Ag8As [I4/mmm]
functional: DFT-r2SCAN
energy above the ground-state hull: 47 meV/atom
E$_{coh}$: 2.82 eV atom⁻¹
density of states at the Fermi level: 0.28 per eV per atom
band value of the electronic specific heat coefficient: 5.85 mJ/(mol K²)
density: 9.91 g/cm^3

Rh$_3$NiNa$_3$O$_8$ [No. 166]
functional: r2SCAN+U
energy above the ground-state hull: 25 meV/atom
density of states at the Fermi level: 0.26 per eV per atom
band value of the electronic specific heat coefficient: 9.2 mJ/(mol K²)
density: 5.58 g/cm^3

As$_5$Se$_8$ [No. 216]
functional: r2SCAN+rVV10
energy above the ground-state hull: 92 meV/atom
E$_{coh}$: 2.88 eV atom⁻¹
density of states at the Fermi level: 0.28 per eV per atom
band value of the electronic specific heat coefficient: 8.6 mJ/(mol K²)
density: 4.99 g/cm^3

Ag$_3$Y$_2$Ba [No. 123]
functional: DFT-r2SCAN
energy above the ground-state hull: 37 meV/atom
E$_{coh}$: 3.42 eV atom⁻¹
density of states at the Fermi level: 0.72 per eV per atom
band value of the electronic specific heat coefficient: 10.20 mJ/(mol K²)
density: 6.64 g/cm^3

Pd$_8$MgTe$_2$ [No. 2]
functional: DFT-r2SCAN
energy above the ground-state hull: 50 meV/atom
E$_{coh}$: 3.90 eV atom⁻¹
density of states at the Fermi level: 0.39 per eV per atom
band value of the electronic specific heat coefficient: 10.0 mJ/(mol K²)
density: 10.06 g/cm^3
ΔE$_f$ with SOC: -0.336 eV atom⁻¹

Ga$_3$Au$_4$La$_2$Si [No. 115]
functional: DFT-r2SCAN
energy above the ground-state hull: 20 meV/atom
E$_{coh}$: 4.20 eV atom⁻¹
density of states at the Fermi level: 0.46 per eV per atom
band value of the electronic specific heat coefficient: 10.7 mJ/(mol K²)
density: 10.52 g/cm^3
ΔE$_f$ with SOC: -0.751 eV atom⁻¹

Rh$_2$Ni$_3$Nb$_3$ [No. 47]
functional: DFT-r2SCAN
energy above the ground-state hull: 75 meV/atom
E$_{coh}$: 5.81 eV atom⁻¹
density of states at the Fermi level: 0.81 per eV per atom
band value of the electronic specific heat coefficient: 15.20 mJ/(mol K²)
density: 9.83 g/cm^3

Ag$_2$BaF$_6$ [No. 162]
functional: DFT-r2SCAN
energy above the ground-state hull: 109 meV/atom
E$_{coh}$: 3.63 eV atom⁻¹
density of states at the Fermi level: 0.17 per eV per atom
band value of the electronic specific heat coefficient: 3.51 mJ/(mol K²)
density: 4.84 g/cm^3

Co$_4$HfB [No. 191]
functional: DFT-r2SCAN
energy above the ground-state hull: 127 meV/atom
E$_{coh}$: 5.47 eV atom⁻¹
density of states at the Fermi level: 0.96 per eV per atom
band value of the electronic specific heat coefficient: 13.62 mJ/(mol K²)
density: 10.33 g/cm^3
ΔE$_f$ with SOC: -0.226 eV atom⁻¹

RbEuGeS4 [P21]
functional: r2SCAN+rVV10
energy above the ground-state hull: 15 meV/atom
E$_{coh}$: 4.13 eV atom⁻¹
density of states at the Fermi level: 0.30 per eV per atom
band value of the electronic specific heat coefficient: 4.97 mJ/(mol K²)
density: 3.89 g/cm^3
measured: RbEuGeS4 (monoclinic): density = 3.943 g/cm³ (calculated from X-ray cell)

CoSrGe$_3$ [No. 65]
functional: DFT-r2SCAN
energy above the ground-state hull: 89 meV/atom
E$_{coh}$: 3.93 eV atom⁻¹
density of states at the Fermi level: 0.47 per eV per atom
band value of the electronic specific heat coefficient: 5.60 mJ/(mol K²)
density: 6.11 g/cm^3

Ni$_4$MgP$_2$ [No. 136]
functional: DFT-r2SCAN
energy above the ground-state hull: 0.0 meV/atom
E$_{coh}$: 4.44 eV atom⁻¹
density of states at the Fermi level: 0.45 per eV per atom
band value of the electronic specific heat coefficient: 7.42 mJ/(mol K²)
density: 6.33 g/cm^3

Sr$_6$Ge$_2$NS [No. 14]
functional: r2SCAN+rVV10
energy above the ground-state hull: 53 meV/atom
E$_{coh}$: 3.78 eV atom⁻¹
density of states at the Fermi level: 0.57 per eV per atom
band value of the electronic specific heat coefficient: 13.4 mJ/(mol K²)
density: 3.97 g/cm^3

Ba2AgAl7 [P-4m2]
functional: DFT-r2SCAN
energy above the ground-state hull: 20 meV/atom
E$_{coh}$: 3.48 eV atom⁻¹
density of states at the Fermi level: 0.35 per eV per atom
band value of the electronic specific heat coefficient: 8.4 mJ/(mol K²)
density: 4.02 g/cm^3

Ni$_4$Sc$_3$Si$_4$ [No. 71]
functional: DFT-r2SCAN
energy above the ground-state hull: 0.0 meV/atom
E$_{coh}$: 5.35 eV atom⁻¹
density of states at the Fermi level: 0.43 per eV per atom
band value of the electronic specific heat coefficient: 11.1 mJ/(mol K²)
density: 5.16 g/cm^3

RhSe [R3m]
functional: DFT-r2SCAN
energy above the ground-state hull: 58 meV/atom
E$_{coh}$: 4.36 eV atom⁻¹
density of states at the Fermi level: 0.47 per eV per atom
band value of the electronic specific heat coefficient: 2.20 mJ/(mol K²)
density: 8.43 g/cm^3